Computed values

Q: What does DFT (r2SCAN) give for GaZn2La2 (space group C2/m)?
A: The field gradient Vzz (Ga) is 1.67 ×10²¹ V/m², the field gradient's asymmetry (Ga) is 0.80, the quadrupole coupling size (Ga) is 6.91 MHz and the highest NQR line (Ga) is 3.81 MHz.

Q: What does r2SCAN+rVV10 give for MnSrBaSe3 (space group Pnma)?
A: The field gradient Vzz (Ba) is -4.62 ×10²¹ V/m², the field gradient's asymmetry (Ba) is 0.24, the quadrupole coupling size (Ba) is 26.4 MHz, the highest NQR line (Ba) is 13.3 MHz, the field gradient Vzz (Sr) is 2.52 ×10²¹ V/m² and the field gradient's asymmetry (Sr) is 0.99.